Computed values

KCdAs in P4/nmm, #129 by r2SCAN+rVV10 → per-atom electron population of the occupied As(4p) states 4.7, As 4p-band center vs. VBM (occupied states) -1.96 eV
Pr2Co15Ga2 in R-3m by r2SCAN → per-atom electron population of the occupied Ga(4p) states 2.6, occupied Ga 4p band center relative to the Fermi level -4.38 eV
Rb2SrPu2O7 in Aem2, #39 by r2SCAN+U → per-atom electron population of the occupied O(2p) states 4.8, O 2p-band center vs. VBM (occupied states) -2.26 eV
C11H17NO9Zn in P1 by r2SCAN+rVV10 → per-atom electron population of the occupied C(2p) states 2.6, C 2p-band center vs. VBM (occupied states) -4.61 eV, per-atom electron population of the occupied O(2p) states 4.9, O 2p-band center vs. VBM (occupied states) -3.48 eV
Rb2NpCl8 in C2/m, #12 by r2SCAN+U → per-atom electron population of the occupied Rb(4p) states 6.0, Rb 4p-band center vs. VBM (occupied states) -8.99 eV, per-atom electron population of the occupied Np(6d) states 2.1, per-atom electron population of the occupied Np(5f) states 3.8, Np 5f-band center vs. VBM (occupied states) -0.76 eV, per-atom electron population of the occupied Cl(3p) states 5.3
Pd4Pt2Bi in C2/m, #12 by r2SCAN → per-atom electron population of the occupied Bi(6p) states 3.0, occupied Bi 6p band center relative to the Fermi level -4.61 eV
Ca2O(SO4) in C2/m, #12 by r2SCAN → per-atom electron population of the occupied S(3p) states 1.2, S 3p-band center vs. VBM (occupied states) -7.80 eV, per-atom electron population of the occupied O(2p) states 5.1, O 2p-band center vs. VBM (occupied states) -3.72 eV
Ac2MnN4 in P21/m, #11 by r2SCAN → per-atom electron population of the occupied N(2p) states 3.8, occupied N 2p band center relative to the Fermi level -3.44 eV
CaLaO2I in P21/m, #11 by r2SCAN+rVV10 → per-atom electron population of the occupied La(5d) states 1.4, La 5d-band center vs. VBM (occupied states) -1.75 eV, per-atom electron population of the occupied La(4f) states 0.2, La 4f-band center vs. VBM (occupied states) -0.87 eV, per-atom electron population of the occupied O(2p) states 5.0, O 2p-band center vs. VBM (occupied states) -1.06 eV
Ag5NiBr8 in Immm, #71 by r2SCAN+U+rVV10 → per-atom electron population of the occupied Ag(4d) states 9.9, occupied Ag 4d band center relative to the Fermi level -2.79 eV, per-atom electron population of the occupied Ni(3d) states 8.3, occupied Ni 3d band center relative to the Fermi level -4.38 eV, per-atom electron population of the occupied Br(4p) states 5.5, occupied Br 4p band center relative to the Fermi level -2.88 eV
Na3EuF6 in R-3, #148 by r2SCAN → per-atom electron population of the occupied Eu(5d) states 1.0, Eu 5d-band center vs. VBM (occupied states) -3.13 eV, per-atom electron population of the occupied Eu(4f) states 6.1, Eu 4f-band center vs. VBM (occupied states) -0.63 eV, per-atom electron population of the occupied F(2p) states 5.7, F 2p-band center vs. VBM (occupied states) -2.51 eV
Ho7Rh3 in P63mc, #186 by r2SCAN → per-atom electron population of the occupied Ho(5d) states 2.0, occupied Ho 5d band center relative to the Fermi level -1.96 eV, per-atom electron population of the occupied Rh(4d) states 8.4, occupied Rh 4d band center relative to the Fermi level -2.83 eV
Ra2CuScO4 in P4/mmm, #123 by r2SCAN → per-atom electron population of the occupied Cu(3d) states 9.5, Cu 3d-band center vs. VBM (occupied states) -1.73 eV, per-atom electron population of the occupied Sc(3d) states 1.3, Sc 3d-band center vs. VBM (occupied states) -2.71 eV, per-atom electron population of the occupied O(2p) states 5.2, O 2p-band center vs. VBM (occupied states) -2.26 eV
C20H22AuF6N2O6Sb in P-1, #2 by r2SCAN+rVV10 → per-atom electron population of the occupied O(2p) states 4.1, O 2p-band center vs. VBM (occupied states) -4.58 eV, per-atom electron population of the occupied F(2p) states 5.6, F 2p-band center vs. VBM (occupied states) -4.52 eV
La2Ag2Ga in C2/m, #12 by r2SCAN → per-atom electron population of the occupied Ga(4s) states 1.3, occupied Ga 4s band center relative to the Fermi level -6.18 eV, per-atom electron population of the occupied Ga(4p) states 2.4, occupied Ga 4p band center relative to the Fermi level -1.71 eV
Ca3Pd2Zn4 in C2/m, #12 by r2SCAN → per-atom electron population of the occupied Pd(4d) states 9.7, occupied Pd 4d band center relative to the Fermi level -2.98 eV, per-atom electron population of the occupied Zn(3d) states 10, occupied Zn 3d band center relative to the Fermi level -7.37 eV